First-principles data

According to PBEsol, Cd5HfSc4 (space group P4/mmm, no. 123) has a heat of formation of -0.2 eV atom⁻¹.
According to r2SCAN, BeZnSe2 (space group Pmn2_1, no. 31) has an optical dielectric constant of 5.99, an ionic dielectric constant of 2.61, a refractive index (RI) of 2.45, a birefringence magnitude of 0.035, a R (below E_g) of 0.176 and an electronic polarizability α_e of 11.8 Å³ per formula unit.
At the PBEsol level, Al4IrCoTi4 (space group P-1, no. 2) (remark: doubtful: it relaxed to a cell whose proportions differ from the given one's by over 8%) shows a DOS within ~0.4 eV of E_F of 0.831 states/eV per atom, a spin polarization P close to the Fermi level of -1.44 %, a Hill shear modulus of 62.21 GPa, a modulus of elasticity (Hill average) of 162.3 GPa, a maximum phonon frequency at Γ (simulation cell) of 368.1 cm-1 and a maximum atom-resolved spin moment of 0.410 μ_B.
At the HSE06 level, AuAs3O8 (space group C2/m, no. 12) shows a calculated bandgap energy of 2.2 eV.
According to r2SCAN, the CdHg7Cs16I8Br24(001) surface (space group Cm, no. 8) has a surface energy γ of 0.1 J/m2.
At the SG4 level, Bi on the Ge site in Cu2Pd6Ge (space group C2/m, no. 12) (substituted fraction x = 1/4) (remark: doubtful: it includes the strain energy of another functional's geometry) shows a substitutional energy of 1.1 eV.
According to r2SCAN, Zn6AgPt2 (space group C2/m, no. 12) has an elastic stiffness C46 of 0.4 GPa.
According to SevenNet-0 (machine-learned potential), beta-Ni4Mo has a C44 of 90.53 GPa, a Poisson's ratio (Voigt–Reuss–Hill average) of 0.381, a longitudinal wave velocity of the polycrystalline aggregate of 5.571 km/s, a polycrystalline transverse sound velocity of 2.446 km/s and an elastic Debye temperature θ_D of 362.0 K.
At the r²SCAN with spin–orbit coupling level, p-type conduction in SrB2H8 (space group Pbcn, no. 60) shows a thermoelectric power at 300 K and a carrier density of 1e+18 cm⁻³ of 560 uV/K, a thermoelectric power at 300 K and a carrier density of 1e+19 cm⁻³ of 364 uV/K, a thermoelectric power at 300 K and a carrier density of 1e+20 cm⁻³ of 190 uV/K and a thermoelectric power at 300 K and a carrier density of 1e+21 cm⁻³ of 91 uV/K.
According to r²SCAN+rVV10, the PbTlI3(011) surface (space group Cmcm, no. 63) (top layer I, then I and I) has a surface energy γ of 0.2 J/m2.
According to r2SCAN, VTi3N4 (space group P6_3/mmc, no. 194) (spin-restricted) has a density ρ of 5.62 g/cm³, an energy of cohesion of 6.46 eV atom⁻¹ and a N(E_F) of 0.618 per eV per atom.
According to r²SCAN+U, NbFeBa2O6 (space group P-3m1, no. 164) has a calculated lowest direct bandgap of 2.18 eV.
At the r²SCAN+rVV10 with HSE06 band edges level, a Cl vacancy in GaTeCl (space group Pnnm, no. 58) shows a zero-phonon line (ZPL) for hole capture at q = -1 of 1.61 eV, a Franck–Condon shift for hole capture at charge -1 of 0.71 eV, an average vibrational quantum for hole capture by a center of charge -1 of 14 meV, a S (Huang–Rhys, lower bound) for h⁺ capture at q = -1 of 49.2, a classical NMP hole-capture barrier (initial charge state -1) of 0.28 eV and a vertical emission energy for radiative hole capture by the -1 state of 0.90 eV.
At the HSE06 with spin–orbit coupling level, free carriers (electrons) in CdMg3Te4 (space group P-4m2, no. 115) shows a peak thermoelectric power factor per relaxation time at 300 K of 1.7 ×10¹⁰ W/(m K² s), a peak thermoelectric power factor per relaxation time at 600 K of 4.5 ×10¹⁰ W/(m K² s) and a peak thermoelectric power factor per relaxation time at 900 K of 13 ×10¹⁰ W/(m K² s).
At the r²SCAN+rVV10 with HSE06 band edges level, Pr on the Zn site in ZnMgSe2 (space group Pmn2_1, no. 31) (remark: 4f levels left out) shows a (+1/0) thermodynamic transition level above the valence band edge of 2.94 eV and a (+1/0) thermodynamic transition level below the conduction band edge of 0.04 eV.
At the r²SCAN+U level, FeSrF6 (space group R-3m, no. 166) shows a slope of ln(magnetic moment) vs. ln(volume) of 0.07 and a bulk modulus under hydrostatic loading of 66.8 GPa.
At the GW (G0W0 from r²SCAN) level, TiBaN2 (space group P4/nmm, no. 129) (start: r²SCAN) shows a calculated bandgap energy of 1.9 eV.
At the r2SCAN level, Lu2GeO5 (space group C2/c, no. 15) shows a phonon free energy F_ph(50 K) of 65 meV per atom, a phonon free energy F_ph(100 K) of 63 meV per atom, a phonon free energy F_ph(200 K) of 52 meV per atom, a phonon free energy F_ph(298 K) of 33 meV per atom, a phonon free energy F_ph(600 K) of -60 meV per atom and a phonon free energy F_ph(1000 K) of -239 meV per atom.
According to r2SCAN, monoclinic WCaSr2O6 has a first-order pressure coefficient of the electronic gap of 12.8 meV/GPa, a calculated band gap volume deformation potential of -1.64 eV, a calculated derivative of the smallest direct gap with respect to ln V of -1.72 eV and a bulk modulus under hydrostatic loading of 128 GPa.
At the r²SCAN+rVV10 level, Cu2CdO4 (space group P2/c) shows a cell volume per atom of 12 Å³ per atom.
At the r2SCAN level, Ga2In2Zn4SrBa (space group Amm2, no. 38) shows a lowest optical-branch frequency at the BZ center (negative for an imaginary mode) of 17.01 cm-1.
According to r2SCAN, MnV3Ta2 (space group P6_3/mmc, no. 194) has a modulus of rigidity of 95.1 GPa, a modulus of elasticity in tension of 251 GPa, a Poisson's ratio of 0.32, a density ρ of 10.9 g/cm³, a bulk modulus under hydrostatic loading of 228 GPa and an A^U of 0.03.
According to r²SCAN+rVV10, SnHfYN3 (space group Pnma, no. 62) has a heat of formation of -1.4 eV atom⁻¹.
At the r2SCAN level, W7Ta (space group Im-3m, no. 229) shows a heat of formation of -0.1 eV atom⁻¹.